Within r2SCAN, GeN6Sr7 (Pbcn) is found to have a cell volume (Z = 4) of 1049 Å³ and a volume per atom of 18.74 Å³.